CdN2F2 [C2/m] by HSE06+D3(BJ) → volume of the unit cell (10 atoms) 163.9 Å³
cubic CdInPt [F-43m] by HISS → unit-cell volume 260.3 Å³, number of atoms in the cell 12, volume per atom 21.69 Å³
tetragonal Rh4ScSi2 [P4_2/mnm] by DFT-PBEsol → unit-cell volume (Z = 2) 205.1 Å³, volume per atom 14.65 Å³
Y2ScInN4 [Cmme] by DFT-PBE → volume of the conventional unit cell 434.6 Å³, number of formula units Z 4, volume per atom 13.58 Å³